a film of Pnnm Ti2Se (100) on Pca21 HfO2 (100) was studied in r2SCAN+rVV10, where its shortest interfacial contact distance equals 2.02 Å and its interface dipole (ID) equals -0.24 eV.

Within r2SCAN+rVV10, a film of Fm-3m ScS (100) on Pnma Sb2Se3 (100) is found to have a shortest interfacial contact distance of 2.67 Å and an interface dipole (ID) of -1.44 eV.

a film of Cmcm NiB (010) on Amm2 BaTiO3 (100) was studied in r2SCAN+rVV10, where its shortest interfacial contact distance equals 1.94 Å and its interface dipole (ID) equals 0.794 eV.

a film of Fm-3m Pd (100) on I4/mmm Sr2TiO4 (001) was studied in r2SCAN+rVV10, where its shortest interfacial contact distance equals 2.18 Å and its interface dipole (ID) equals 3.03 eV.

Within r2SCAN+rVV10, a film of P3221 SiO2 (10-10) on Pca21 Bi2MoO6 (120) is found to have a shortest interfacial contact distance of 1.63 Å.

Within r2SCAN+rVV10, a film of I4/mcm TiSb2 (110) on I-42d SiO2 (101) is found to have a shortest interfacial contact distance of 2.01 Å and an interface dipole (ID) of -0.18 eV.

P63/mmc GaSe(0001) on Fd-3m Si(111), fit 2 was studied in r2SCAN+rVV10, where its shortest interfacial contact distance equals 2.70 Å.

a film of Fm-3m Au (111) on Cmc21 Rb2Se3 (110) was studied in r2SCAN+rVV10, where its shortest interfacial contact distance equals 2.55 Å and its interface dipole (ID) equals 1.70 eV.